We ran r2SCAN+rVV10 on Sn8Te7Se [R3m] and found that its phonon mean free path at 50% cumulative lattice thermal conductivity at room temperature (BTE, r2SCAN) is 5.3 nm and its 4-phonon to total scattering rate ratio for heat-carrying modes (phonon BTE, r2SCAN, 300 K) is 20.6 %.
We ran r2SCAN meta-GGA on Gd3AlO [Pm-3m] and found that its phonon mean free path at 50% cumulative lattice thermal conductivity at room temperature (BTE, r2SCAN) is 28.3 nm and its 4-phonon to total scattering rate ratio for heat-carrying modes (phonon BTE, r2SCAN, 300 K) is 12.0 %.
When Y4C7 [P21/c] is calculated with r2SCAN meta-GGA, the phonon mean free path at 50% cumulative lattice thermal conductivity at room temperature (BTE, r2SCAN) is 41.4 nm and the 4-phonon to total scattering rate ratio for heat-carrying modes (phonon BTE, r2SCAN, 300 K) is 6.2 %.
When Gd5Y3O12 [I2_12_12_1] is calculated with r2SCAN meta-GGA, the phonon mean free path at 50% cumulative lattice thermal conductivity at room temperature (BTE, r2SCAN) is 142.3 nm and the 4-phonon to total scattering rate ratio for heat-carrying modes (phonon BTE, r2SCAN, 300 K) is 2.1 %.
When Hf6PtC4 [Cmcm] is calculated with r2SCAN+rVV10, the phonon mean free path at 50% cumulative lattice thermal conductivity at room temperature (BTE, r2SCAN) is 50.5 nm, the 4-phonon to total scattering rate ratio for heat-carrying modes (phonon BTE, r2SCAN, 300 K) is 4.7 % and the increase in lattice thermal conductivity on isotopic purification at room temperature (dispersion-corrected r2SCAN) is 5.73 %.